First-principles data

| compound | symmetry | system | theory | remark | r²SCAN co-adsorption energy of adjacent N2 fragments [eV] |
|---|---|---|---|---|---|
| LiMn31Si8B12 | Pm | (001) surface | r2SCAN | on the LiMn3 side of (001), next to Li and Mn | -2.03 |